Computed values

Crystal	Symmetry	Theory	Remark	Total spin moment [μB/formula unit]
Ni5B3	Amm2	DFT-r2SCAN	-	0.00
cubic Co2TcTi	Fm-3m, #225	DFT-PBE	-	4.15
tetragonal Cd2SeS	I-42d, #122	DFT-r2SCAN	-	0.00
Mg4HgO5	C2/m	r2SCAN+rVV10	-	0.00
stannite-type InZn2CuSe4	-	DFT-r2SCAN	-	0.00
cubic BaNaAs	F-43m, #216	r2SCAN+rVV10	-	0.00
orthorhombic Al5CoMn	Cmcm, #63	DFT-r2SCAN	-	0.00
trigonal MgCa2BaSi2O8	P-3, #147	DFT-r2SCAN	-	0.00
monoclinic NiPt3Co2	C2/m, #12	DFT-PBEsol	-	5.24
orthorhombic GeS	-	optB86b-vdW	-	0.00
orthorhombic GaCsOBr2	Pnma, #62	DFT-r2SCAN	-	0.00
rhombohedral AlBi15Gd16O48	R3, #146	DFT-r2SCAN	the magnetic order is undecided	0.00
hexagonal Nb10SrSiO19	P63, #173	DFT-r2SCAN	-	0.00
tetragonal NaBC2O6	I-42d, #122	DFT-r2SCAN	-	0.00
tetragonal Al3Co2Fe	P4/mmm, #123	DFT-r2SCAN	other calculations of this phase find no net moment	0.50
cubic CsGe	P-43n, #218	DFT-r2SCAN	-	0.00